First-principles data

[r2SCAN+U+rVV10] Co2B6O9ClF2(NO3) in R3: conventional cell volume (hexagonal axes) = 742.3 Å³, number of atoms in the cell = 72
[GGA-PBEsol] Pb3HgTe4 in No. 160: volume of the conventional unit cell (hexagonal axes) = 1005 Å³, number of atoms in the cell = 24, volume per atom = 41.86 Å³
[DFT-LDA] theta-aluminum(III) oxide: conventional cell volume (Z = 4) = 185.1 Å³, volume per atom = 9.257 Å³
[BEEF-vdW] Pd3AuSn2Sb6 in No. 148: cell volume V (hexagonal axes) = 899.5 Å³, number of formula units Z = 3, volume per atom = 24.99 Å³
[rVV10] La2SnBr2 in R-3m: cell volume V (hexagonal axes, Z = 3) = 540.1 Å³
[GGA-PBE] TlSrLaWO6 in No. 216: unit cell volume (Z = 4) = 643.8 Å³
[GGA-PBE] Zr2Os3Ir in No. 194: unit cell volume = 203.6 Å³, number of atoms in the cell = 12
[PET-OMat-S (machine-learned potential)] Ag5CuSn2 in Pm: volume of the conventional unit cell = 299.6 Å³, number of formula units Z = 2
[GGA-PBEsol] CaGe2 in P-3m1: unit cell volume (Z = 1) = 67.44 Å³
[rVV10] tetrachloroplumbane in No. 121: unit cell volume (Z = 2) = 296.8 Å³, volume per atom = 29.68 Å³
[PET-OMAD-S (machine-learned potential)] Na2BaSrBi2 in P-4m2: conventional cell volume = 240.4 Å³, number of formula units Z = 1, volume per atom = 40.06 Å³
[GGA-PBEsol] SnCdTe2 in No. 166: cell volume V (hexagonal axes, 12 atoms) = 347.3 Å³
[SevenNet-l3i5 (machine-learned potential)] Al4HfZrC5 in R3m: volume of the unit cell (hexagonal axes) = 398.2 Å³, number of atoms in the cell = 33
[PET-OMAD-S (machine-learned potential)] YAuS2 in No. 10: unit-cell volume = 180.2 Å³, number of formula units Z = 2
[GGA-PBEsol] Sc2AuS in No. 63: unit cell volume (Z = 4) = 298.0 Å³, volume per atom = 18.63 Å³
[HSE] BN in P-6m2: cell volume (Z = 1) = 24.18 Å³
[r2SCANh] orthorhombic SiS2 in Ibam: cell volume (Z = 4) = 318.8 Å³, volume per atom = 26.57 Å³
[SevenNet-0+D3(BJ) (machine-learned potential)] Ti3Pt4Bi4 in I-42m: volume of the unit cell = 495.6 Å³, number of atoms in the cell = 22
[r²SCAN] Cs2Ga2TaO5(AsO4) in No. 11: cell volume V (Z = 2) = 492.3 Å³
[GGA-PBEsol] Ba2MnMoO6 in No. 225: cell volume = 516.3 Å³, number of atoms in the cell = 40, volume per atom = 12.91 Å³
[r2SCAN+D3(BJ)] As4SeS3Br4 in No. 8: unit cell volume (Z = 2) = 632.4 Å³, volume per atom = 26.35 Å³
[r²SCAN] Zr8Ga3Ge11BiTe in No. 38: cell volume V = 1888 Å³, number of formula units Z = 4
[r²SCAN] Sn2CdTeS2 in No. 63: unit-cell volume = 641.1 Å³, number of formula units Z = 4
[GGA-PBE] InGaAsSb in No. 25: unit cell volume = 119.2 Å³, number of formula units Z = 1, volume per atom = 29.81 Å³